{"formula": "tetragonal B2Co2La", "sg": "I4/mmm", "xc": "HSE06", "minimum optical phonon frequency ω_min at the Γ point (imaginary modes negative) [cm-1]": 122.8}
{"formula": "tetragonal Ag2BGaO4", "sg": "I-4", "case": "nitrogen at the oxygen position", "xc": "HSE06", "acceptor level (−1/0) above Ev [eV]": 1.67, "acceptor level (−1/0) below Ec [eV]": 0.41}
{"formula": "tetragonal NiPt8", "sg": "I4/mmm", "xc": "r2SCAN", "mean Bader charge on nickel atoms [e]": 0.56, "mean Bader charge on platinum atoms [e]": -0.07}
{"formula": "tetragonal MnPd9Pt2", "sg": "P4/mmm", "xc": "r2SCAN", "logarithmic derivative of the magnetic moment with respect to volume": 1.24, "bulk modulus B [GPa]": 188}
{"formula": "Hg2CdTeSe2", "sg": "Cmc21", "case": "holes", "xc": "HSE06 with spin–orbit coupling", "S at carrier concentration 1e+18 cm⁻³ and T = 600 K [μV/K]": 16, "S at carrier concentration 1e+19 cm⁻³ and T = 600 K [μV/K]": 358, "S at carrier concentration 1e+20 cm⁻³ and T = 600 K [μV/K]": 189, "S at carrier concentration 1e+21 cm⁻³ and T = 600 K [μV/K]": 63}
{"formula": "Pd2Al", "sg": "Pnma", "xc": "r2SCAN", "highest phonon frequency ω_max [cm-1]": 322, "phonon band centre [cm-1]": 178, "Debye temperature θD from the average phonon frequency [K]": 341, "width of the largest phonon bandgap [cm-1]": 46, "zero-point vibrational energy [meV per atom]": 33.0, "specific isochoric heat capacity cv at T = 298 K [J/(g K)]": 0.291}
{"formula": "monoclinic Ni2Sc3Zr2", "sg": "C2/m", "xc": "r2SCAN", "magnetic moment [Bohr magnetons per atom]": 0.00}
{"formula": "a-Al0.51Sr0.29Si0.2O1.455", "xc": "a learned potential", "specific mass [g/cm3]": 3.275, "number density [atoms/nm³]": 71.152, "mean cation coordination number": 4.963}